Simulation summary

r2SCAN predicts that Ta4Re3Pd in P4/mmm has a shear modulus of 115 GPa and a Young's modulus of 303 GPa.
r2SCAN+rVV10 predicts that Nb2TeSe8 in I422 has a shear modulus of 8.7 GPa, a Young's modulus of 23.7 GPa, a Poisson ratio of 0.36, a density of 5.43 g/cm³, a hydrostatic bulk modulus of 27.4 GPa and a universal anisotropy index of 31.
r2SCAN+rVV10 predicts that SbBO3 in P-1, no. 2 has a shear modulus of 22.1 GPa, a Young's modulus of 53.7 GPa, a Poisson ratio of 0.21, a density of 4.62 g/cm³, a hydrostatic bulk modulus of 27.2 GPa and a universal anisotropy index of 4.2.
r2SCAN+rVV10 gives ordered TlTe0.5S1.5 in Pnma, no. 62 a shear modulus of 9.4 GPa, a Young's modulus of 24.8 GPa, a Poisson ratio of 0.33, a density of 6.44 g/cm³, a hydrostatic bulk modulus of 22.0 GPa and a universal anisotropy index of 3.3.
r2SCAN gives Y2IrPtIn4 in Amm2, no. 38 a shear modulus of 38.4 GPa, a Young's modulus of 102 GPa, a Poisson ratio of 0.33, a density of 9.69 g/cm³, a hydrostatic bulk modulus of 101 GPa and a universal anisotropy index of 1.5.
r2SCAN+U gives CrTiSbO6 in P42nm, no. 102 a shear modulus of 115 GPa, a Young's modulus of 294 GPa, a Poisson ratio of 0.28, a density of 5.47 g/cm³, a hydrostatic bulk modulus of 221 GPa and a universal anisotropy index of 1.5.
r2SCAN gives MgCuAgGa in F-43m, no. 216 a shear modulus of 27.2 GPa, a Young's modulus of 74.4 GPa, a Poisson ratio of 0.37, a density of 7.15 g/cm³, a hydrostatic bulk modulus of 93.1 GPa and a universal anisotropy index of 4.0.
r2SCAN+D4 gives LaZrIr in P4/nmm, no. 129 a shear modulus of 21 GPa and a Young's modulus of 58 GPa.
r2SCAN predicts that RhIrGa2 in P4/mmm, no. 123 has a shear modulus of 72.1 GPa, a Young's modulus of 196 GPa, a Poisson ratio of 0.36, a density of 13.2 g/cm³, a hydrostatic bulk modulus of 228 GPa and a universal anisotropy index of 0.05.
r2SCAN predicts that Mg3NiPd2 in P4/mmm, no. 123 has a shear modulus of 31.3 GPa, a Young's modulus of 85.2 GPa, a Poisson ratio of 0.36, a density of 6.33 g/cm³, a hydrostatic bulk modulus of 101 GPa and a universal anisotropy index of 8.2.
r2SCAN predicts that NbPd2Pt5 in I4/mmm, no. 139 has a shear modulus of 75.4 GPa, a Young's modulus of 204 GPa, a Poisson ratio of 0.36, a density of 17.3 g/cm³, a hydrostatic bulk modulus of 237 GPa and a universal anisotropy index of 0.88.
r2SCAN gives MnGaSi in I4/mmm, no. 139 a shear modulus of 88.9 GPa, a Young's modulus of 223 GPa, a Poisson ratio of 0.26, a density of 6.40 g/cm³, a hydrostatic bulk modulus of 153 GPa and a universal anisotropy index of 0.38.